## Zr<sub>2</sub>N (R-3m, No. 166)
TPSS results
cell volume V (hexagonal axes): 146.6 Å³
number of formula units Z: 3
volume per atom: 16.29 Å³

## MgV<sub>8</sub>O<sub>20</sub> (Pm, No. 6)
r2SCAN+rVV10 results
cell volume V (Z = 1): 353.8 Å³

## Hf<sub>3</sub>Zn<sub>2</sub>Ga (P4/mmm, No. 123)
DFT (r2SCAN) results
cell volume V (Z = 1): 106.8 Å³

## RhNi5Cu4 (P4/mmm)
DFT (PBEsol) results
cell volume V (10 atoms): 111.0 Å³